With LDA, we obtain for InSc4Te4Y3 in #107 (remark: doubtful: it includes the strain energy of another functional's geometry) a mixing enthalpy with respect to P4/nmm YScTe and P4/nmm InScTe of 46.80 meV atom⁻¹.